Calculated properties

hybrid DFT (HSE06) predicts that stishovite (silica) has a unit cell volume (6 atoms) of 46.50 Å³. r2SCAN+rVV10 predicts that CsRhPdSb2 (I-4m2) has a unit cell volume of 286.5 Å³, a number of formula units Z of 2 and a volume per atom of 28.65 Å³. optB86b-vdW gives CuAu (P6/mmm) a unit cell volume (Z = 3) of 99.25 Å³. DFT (r2SCAN) predicts that Cs2(BF4)Cl (I4/mcm) has a unit cell volume of 834.2 Å³ and a number of formula units Z of 4. DFT (PBEsol) gives YCd2PO6 (R-3) a unit cell volume (hexagonal axes) of 333.6 Å³ and a number of formula units Z of 3. WC gives CuHg2AlSe4 (Cm) a unit cell volume (16 atoms) of 388.4 Å³. DFT (r2SCAN) predicts that Cu4Zn3Al (Im-3m) has a unit cell volume of 200.5 Å³, a number of formula units Z of 2 and a volume per atom of 12.53 Å³. DFT (PBEsol) gives Rh4As4Se3S (Cm) a unit cell volume (24 atoms) of 420.9 Å³. B1WC gives Sn4TeSeS6 (R3m) a unit cell volume (hexagonal axes) of 881.4 Å³ and a number of formula units Z of 3. MACE-MPA-0 (machine-learned potential) gives BaLu2S4 (Fd-3m) a unit cell volume of 1611 Å³ and a number of formula units Z of 8. r2SCAN+SOC predicts that SnAu (P63/mmc) has a unit cell volume of 108.4 Å³ and a number of atoms in the cell of 4. r2SCAN+rVV10 predicts that SnGeSiS6 (P1) has a unit cell volume of 621.5 Å³ and a number of formula units Z of 3. PET-OMat-S (machine-learned potential) predicts that TiSi2O6 (C2) has a unit cell volume of 277.7 Å³ and a number of formula units Z of 2. DFT (LDA) gives cubic boron arsenide a unit cell volume (Z = 4) of 106.3 Å³. DFT (PBEsol) predicts that beta-tungsten disilicide has a unit cell volume (9 atoms) of 120.3 Å³ and a volume per atom of 13.36 Å³. MS0 gives In4AlP3As2 (Imm2) a unit cell volume of 513.2 Å³ and a number of formula units Z of 2. DFT (PBEsol) predicts that LuCu4Au (F-43m) has a unit cell volume (24 atoms) of 336.8 Å³ and a volume per atom of 14.03 Å³. SevenNet-0+D3(BJ) (machine-learned potential) gives tetragonal germania a unit cell volume (6 atoms) of 57.45 Å³ and a volume per atom of 9.575 Å³. DFT (PBE) predicts that Mg3CdS4 (Pm-3m) has a unit cell volume of 149.8 Å³ and a number of formula units Z of 1. r2SCAN+D3(BJ) gives MgLaAg2Cu2 (P-3m1) a unit cell volume (6 atoms) of 116.0 Å³. DFT (r2SCAN) predicts that Cr3AlSi5 (C2) has a unit cell volume (18 atoms) of 214.6 Å³. DFT (PBE) gives WMoGeSi3 (Amm2) a unit cell volume (12 atoms) of 169.0 Å³. DFT (r2SCAN) gives CaY4Ni2Bi (I4/mcm) a unit cell volume of 806.4 Å³ and a number of atoms in the cell of 32. r2SCAN+U predicts that CoSc2ZrO6 (Pna21) has a unit cell volume (40 atoms) of 488.8 Å³.